| compound | symmetry | case | theory | remark | result | observed |
|---|---|---|---|---|---|---|
| Dy2SiO4Se | Pbcm | - | r2SCAN | 4f levels left out | energy above hull 0.0 meV/atom; density 7.37 g/cm³ | density 7.25 g/cm³ (X-ray density) |
| BeHgGe2P4 | I-4, No. 82 | - | PET-OMAD-S (machine-learned potential) | - | elastic constant C44 57.15 GPa; Poisson's ratio (Hill average) 0.268; longitudinal speed of sound in a polycrystal 5.250 km/s; transverse speed of sound in a polycrystal 2.955 km/s; elastic Debye temperature 363.6 K | - |
| Ba2V3O8(OH) | P2_1/m, No. 11 | - | r²SCAN+U | - | gap slope with pressure -5.4 meV/GPa; computed gap slope with log volume 0.44 eV; computed least direct gap slope with log volume 0.35 eV; log moment slope with log volume 0.17; hydrostatic bulk modulus 81.3 GPa | - |
| AlB7N8 | P3m1, No. 156 | ε_biax = +1% in the (0001) plane | PET-OMat-S (machine-learned potential) | - | mean lattice thermal conductivity at 300 K 197.3 W/(m K); lattice thermal conductivity across the c axis at 300 K 254.0 W/(m K); lattice thermal conductivity along the c axis at 300 K 83.92 W/(m K); mean lattice thermal conductivity at 300 K with a single isotope of each element 255.6 W/(m K) | - |
| Li5TaO5 | C2/m, No. 12 | W_Ta | HSE06 | - | transition level above valence band (+1/0) 3.55 eV; transition level below conduction band (+1/0) 1.82 eV; transition level above valence band (0/-1) 4.44 eV; transition level below conduction band (0/-1) 0.92 eV | - |
| alpha-Ca2SiO3(OH)2 | - | - | HSE06 | - | computed band gap 6.50 eV | - |
| amorphous Ta54Nb46 oxide | - | - | r²SCAN+rVV10 | a learned potential made the glass; the cells have voids | electronic dielectric constant 4.18; static dielectric constant 22.3 | - |
| AgZn2In2 | P4/mbm, No. 127 | - | r2SCAN | - | mean Bader basin volume (Ag) 21.6 Å³; mean Bader basin volume (Zn) 16.2 Å³; mean Bader basin volume (In) 22.5 Å³ | - |
| interface between Au(001) and Ni2Si(210) | - | - | r²SCAN+rVV10 | - | work of separation 2.78 J/m²; work of adhesion (at most twice the metal's surface energy) 2.78 J/m²; contact angle 7 degrees; spacing 1.84 Å | - |
| BaIrNiCu | R3m, No. 160 | ε_biax = +0.8% in the (0001) plane | HSE06 | - | density of states within about 0.2 eV of the Fermi level 0.275 states/eV per atom; energy relative to the unstrained cell 2.367 meV/atom; mean in-plane stress, positive in tension 2.263 GPa | - |
| Au7GeBi2 | P-4m2, No. 115 | - | r2SCAN | - | energy of formation 0.10 eV per atom | - |
| amorphous HfO2–TiO2–SiO2–Al2O3 (45.4 mol% HfO2, 25.9 mol% TiO2, 20.5 mol% SiO2, 8.1 mol% Al2O3) | - | - | r²SCAN+rVV10 | a learned potential made the glass | Cahill-Pohl minimum thermal conductivity at 300 K 1.0 W/(m K); Cahill-Pohl minimum thermal conductivity at high temperature 1.1 W/(m K); longitudinal speed of sound 5.23 km/s; transverse speed of sound 2.81 km/s | - |